Calculated properties

Within r2SCAN+rVV10, C12H12O6P2 (P21/c) is found to have a me* (DOS) of 5.9 m₀, an effective DOS Nc (T = 300 K) of 3.6e+20 per cm³, a spacing of the two lowest CBs of 0.04 eV, a mh* of 4.6 m₀, a mh* (DOS) of 3.4 m₀ and an effective DOS Nv (T = 300 K) of 1.6e+20 per cm³.
Within rVV10, GeHgSe2 (R3m) (on the lattice of SnHgSe2) (remark: without LO-TO splitting) is found to have a highest-frequency Γ mode without LO–TO splitting of 183 cm^-1.
Within DFT (PBEsol), Mg2NbN3 (C2/c) is found to have a computed bandgap energy of 1.29 eV.
Within r2SCAN+rVV10, ZrNi3(10-10) on top of Bi2TeO6(110) (remark: this method failed a lab check: work of separation) is found to have an interface separation energy of 4.09 J m⁻².
Ir2CoRuSi2 (P3m1) was studied in DFT (PBEsol), where its E_f equals -0.42 eV/atom.
Within r2SCAN meta-GGA, wurtzite ZnTe (P63mc) (+3% biaxial strain in the (11-20) plane, other dimensions held) is found to have a lowest q = 0 optical phonon frequency ν_opt (minus sign if imaginary) of 45.81 cm^-1.
Pr2SiO4(CN2) (P-1) was studied in GW (G0W0@r2SCAN) (remark: 4f levels left out), where its computed minimum direct energy gap equals 6.29 eV, its QP renormalization factor Z_VBM equals 0.79 and its quasiparticle renormalization factor Z at the CBM equals 0.84.
Within r2SCAN meta-GGA, Ca2VN3 (C2/c) is found to have a net magnetization of 0.00 μ_B/atom.
Within r2SCAN+rVV10, Ba2MgRh (R3m) is found to have a magnetic polarization J of 0.049 T and a spin polarization at the Fermi level of -9 %.
Ta4Nb5 (P-3m1) was studied in r2SCAN meta-GGA, where its electrical resistivity at 300 K equals 23.7 μΩ cm.
A (302) slab of dry ice (carbon dioxide) was studied in r2SCAN+rVV10, where its surface energy equals 0.15 J m⁻².
HgIn2Se3 (C2/m) was studied in DD-r2SCANH with spin-orbit coupling, where its computed bandgap energy equals 2.17 eV.
Ca3ScIn4 (P4/mmm) was studied in r2SCAN meta-GGA, where its elastic stiffness C11 equals 60.1 GPa, its elastic stiffness C12 equals 34.9 GPa, its elastic stiffness C13 equals 37.8 GPa, its elastic stiffness C33 equals 55.6 GPa, its elastic stiffness C44 equals 44.2 GPa and its elastic stiffness C66 equals 44.4 GPa.
Within r2SCAN meta-GGA, BiTe (Fm-3m) (on the lattice of InTe) is found to have a density of states within about 0.2 eV of the Fermi energy of 0.671 states/eV per atom and a mean magnitude of the group velocity on the Fermi surface of 13.38 10⁵ m/s.
Within HSE06 hybrid DFT, the (11-20) surface of RuNi2Cu (P-6m2) (3.8 Å film) is found to have a computed bandgap energy of 0.00 eV.
Sr2Ca3Pt2 (C2/m) was studied in r2SCAN meta-GGA, where its average Bader volume of Sr equals 25.2 Å³, its average Bader volume of Ca equals 23.3 Å³ and its average Bader volume of Pt equals 49.7 Å³.
Within r2SCAN meta-GGA, FePd9Al2 (P4/mmm) is found to have an elastic stiffness C11 of 224 GPa, an elastic stiffness C12 of 159 GPa, an elastic stiffness C13 of 166 GPa, an elastic stiffness C33 of 221 GPa, an elastic stiffness C44 of 89.5 GPa and an elastic stiffness C66 of 87.5 GPa.
Within r2SCAN with the coupling to phonons, HgSn3SbAs (P21/m) is found to have a linear specific heat coefficient at the r2SCAN level of 11.74 mJ/(mol K²).
Within r2SCAN meta-GGA, the (010) surface of V5Ge (Cmmm) is found to have a surface energy of 2.18 J m⁻².
Within r2SCAN meta-GGA, Na2Li2B2O5 (Cmcm) is found to have an electron Fröhlich coupling constant of 2.96, a polaronic binding energy of a conduction electron of 202 meV, an electron effective mass including polaronic renormalisation of 1.1 m₀, a valence-band Fröhlich constant of 9.03 and an average ħω_LO of 65 meV.
Ir2PdGa (P4/mmm) was studied in DFT-LDA, where its cell volume per atom equals 13.9 Å3/atom.
Within mBJ, Ca2Zn3O5 (R3m) is found to have a me* of 0.46 m₀.
hexagonal neodymium hydroxide was studied in HSE06 hybrid DFT (remark: 4f levels left out), where its computed minimum direct energy gap equals 5.41 eV.
Sc2CoIr (Fm-3m) was studied in r2SCAN meta-GGA, where its log-log slope of magnetic moment versus volume equals 1.44 and its bulk modulus equals 138 GPa.